Computed values

| formula | symmetry | method | result |
|---|---|---|---|
| ordered LaGa0.5Al3.5 | P-4m2 | r²SCAN | unscreened Drude plasma frequency ħω_p 4.56 eV; lowest bulk plasmon energy 13.43 eV; plasmonic quality factor −ε_1/ε_2 at 633 nm 0.15; absorptance averaged over the solar spectrum in the opaque limit 35 %; luminous transmittance of a 10 nm thick film 17 %; hyperbolic spectral bandwidth Δ(ħω) 0.00 eV |
| BaMgCu | P-62m | r²SCAN | unscreened Drude plasma frequency ħω_p 3.05 eV; lowest bare plasma energy over all polarisations 2.76 eV; lowest bulk plasmon energy 9.26 eV; plasmonic quality factor −ε_1/ε_2 at 633 nm 0.81; absorptance averaged over the solar spectrum in the opaque limit 36 %; luminous transmittance of a 10 nm thick film 42 % |
| La4As2Cl3 | P-3m1 | r²SCAN+rVV10 | unscreened Drude plasma frequency ħω_p 3.00 eV; lowest bare plasma energy over all polarisations 0.29 eV; lowest bulk plasmon energy 1.78 eV; optical transparency window width ΔE above the plasmon 0.00 eV; absorptance averaged over the solar spectrum in the opaque limit 56 %; luminous transmittance of a 10 nm thick film 78 % |
| Ca-Pd-Pt compound CaPdPt2 | R-3m | r²SCAN | unscreened Drude plasma frequency ħω_p 3.67 eV; lowest bare plasma energy over all polarisations 1.95 eV; lowest bulk plasmon energy 9.43 eV; plasmonic quality factor −ε_1/ε_2 at 633 nm 0.45; absorptance averaged over the solar spectrum in the opaque limit 35 %; luminous transmittance of a 10 nm thick film 23 % |
| Sc-Ga-Al compound Sc2GaAl2 | P4/mbm | r²SCAN | unscreened Drude plasma frequency ħω_p 3.50 eV; lowest bulk plasmon energy 14.46 eV; plasmonic quality factor −ε_1/ε_2 at 633 nm 0.03; absorptance averaged over the solar spectrum in the opaque limit 43 %; luminous transmittance of a 10 nm thick film 20 %; hyperbolic spectral bandwidth Δ(ħω) 0.00 eV |
| Y-Pt-Ga-Al compound YPt4GaAl2 | R-3m | r²SCAN | unscreened Drude plasma frequency ħω_p 5.09 eV; lowest bare plasma energy over all polarisations 3.46 eV; lowest bulk plasmon energy 17.29 eV; plasmonic quality factor −ε_1/ε_2 at 633 nm 0.45; absorptance averaged over the solar spectrum in the opaque limit 36 %; luminous transmittance of a 10 nm thick film 24 % |
| Cr-Cu-Sn compound CrCu4Sn | F-43m | r²SCAN | unscreened Drude plasma frequency ħω_p 3.41 eV; lowest bulk plasmon energy 14.37 eV; plasmonic quality factor −ε_1/ε_2 at 633 nm 0.29; absorptance averaged over the solar spectrum in the opaque limit 37 %; luminous transmittance of a 10 nm thick film 15 %; average interband ε₂ between 800 and 2500 nm 35 |
| strontium nickel phosphide (SrNi2P2) | I4/mmm | r²SCAN | unscreened Drude plasma frequency ħω_p 4.93 eV; lowest bare plasma energy over all polarisations 3.21 eV; lowest bulk plasmon energy 16.37 eV; plasmonic quality factor −ε_1/ε_2 at 633 nm 0.61; absorptance averaged over the solar spectrum in the opaque limit 41 %; luminous transmittance of a 10 nm thick film 56 % |
| Zr-Ti-V compound ZrTi2V | P4/mmm | r²SCAN | unscreened Drude plasma frequency ħω_p 3.80 eV; lowest bare plasma energy over all polarisations 3.38 eV; lowest bulk plasmon energy 9.15 eV; absorptance averaged over the solar spectrum in the opaque limit 42 %; luminous transmittance of a 10 nm thick film 24 %; hyperbolic spectral bandwidth Δ(ħω) 0.00 eV |
| scandium rhodium iridium boride (ScRhIr2B) | P4/mmm | r²SCAN | unscreened Drude plasma frequency ħω_p 3.82 eV; lowest bulk plasmon energy 14.49 eV; absorptance averaged over the solar spectrum in the opaque limit 49 %; luminous transmittance of a 10 nm thick film 21 %; hyperbolic spectral bandwidth Δ(ħω) 0.00 eV; average interband ε₂ between 800 and 2500 nm 17 |
| Sr-Ca-Pd compound Sr2CaPd2 | P4/mbm | r²SCAN | unscreened Drude plasma frequency ħω_p 1.62 eV; lowest bulk plasmon energy 6.74 eV; plasmonic quality factor −ε_1/ε_2 at 633 nm 0.25; absorptance averaged over the solar spectrum in the opaque limit 45 %; luminous transmittance of a 10 nm thick film 36 %; hyperbolic spectral bandwidth Δ(ħω) 0.00 eV |
| Hf-Co-Zn compound HfCo2Zn | P4/mmm | r²SCAN | unscreened Drude plasma frequency ħω_p 1.57 eV; lowest bare plasma energy over all polarisations 1.44 eV; lowest bulk plasmon energy 15.49 eV; absorptance averaged over the solar spectrum in the opaque limit 44 %; luminous transmittance of a 10 nm thick film 19 %; hyperbolic spectral bandwidth Δ(ħω) 0.00 eV |
| europium platinum germanide (EuPtGe3) | I4mm | r²SCAN | unscreened Drude plasma frequency ħω_p 3.83 eV; lowest bare plasma energy over all polarisations 2.76 eV; absorptance averaged over the solar spectrum in the opaque limit 42 %; luminous transmittance of a 10 nm thick film 26 %; average interband ε₂ between 800 and 2500 nm 36 |
| MoRh2Al8 | Immm | r²SCAN | unscreened Drude plasma frequency ħω_p 2.91 eV; lowest bare plasma energy over all polarisations 1.54 eV; lowest bulk plasmon energy 18.45 eV; absorptance averaged over the solar spectrum in the opaque limit 53 %; luminous transmittance of a 10 nm thick film 27 %; hyperbolic spectral bandwidth Δ(ħω) 0.18 eV |
| Sc-Rh-Sn compound ScRhSn2 | Cmcm | r²SCAN | unscreened Drude plasma frequency ħω_p 3.62 eV; lowest bare plasma energy over all polarisations 3.12 eV; lowest bulk plasmon energy 14.84 eV; absorptance averaged over the solar spectrum in the opaque limit 47 %; luminous transmittance of a 10 nm thick film 26 %; hyperbolic spectral bandwidth Δ(ħω) 0.00 eV |
| 1T-titanium ditelluride | - | r²SCAN+rVV10 | unscreened Drude plasma frequency ħω_p 2.75 eV; lowest bare plasma energy over all polarisations 1.92 eV; lowest bulk plasmon energy 17.73 eV; absorptance averaged over the solar spectrum in the opaque limit 55 %; luminous transmittance of a 10 nm thick film 44 %; hyperbolic spectral bandwidth Δ(ħω) 0.00 eV |
| MoAs | P-6m2 | r²SCAN | unscreened Drude plasma frequency ħω_p 5.00 eV; lowest bare plasma energy over all polarisations 4.72 eV; lowest bulk plasmon energy 1.03 eV; interband absorption onset energy 0.87 eV; optical transparency window width ΔE above the plasmon 0.00 eV; absorptance averaged over the solar spectrum in the opaque limit 51 % |
| strontium palladium indium arsenide (Sr2Pd3InAs4) | P-4m2 | r²SCAN | unscreened Drude plasma frequency ħω_p 3.16 eV; lowest bare plasma energy over all polarisations 2.23 eV; lowest bulk plasmon energy 13.41 eV; absorptance averaged over the solar spectrum in the opaque limit 49 %; luminous transmittance of a 10 nm thick film 43 %; hyperbolic spectral bandwidth Δ(ħω) 0.00 eV |
| bismuth titanium sulfide (BiTiS2) | R-3m | r²SCAN | unscreened Drude plasma frequency ħω_p 5.35 eV; lowest bare plasma energy over all polarisations 4.13 eV; lowest bulk plasmon energy 7.51 eV; plasmonic quality factor −ε_1/ε_2 at 633 nm 0.21; absorptance averaged over the solar spectrum in the opaque limit 42 %; luminous transmittance of a 10 nm thick film 45 % |
| yttrium rhodium gold telluride (Y6Rh2AuTe3) | C2/m | r²SCAN+rVV10 | unscreened Drude plasma frequency ħω_p 2.86 eV; lowest bare plasma energy over all polarisations 2.60 eV; lowest bulk plasmon energy 14.15 eV; absorptance averaged over the solar spectrum in the opaque limit 56 %; luminous transmittance of a 10 nm thick film 46 %; hyperbolic spectral bandwidth Δ(ħω) 0.00 eV |
| Hg-Tl compound HgTl | Pm-3m | r²SCAN | unscreened Drude plasma frequency ħω_p 8.20 eV; lowest bulk plasmon energy 2.41 eV; optical transparency window width ΔE above the plasmon 0.00 eV; plasmonic quality factor −ε_1/ε_2 at 633 nm 2.2; absorptance averaged over the solar spectrum in the opaque limit 24 %; luminous transmittance of a 10 nm thick film 61 % |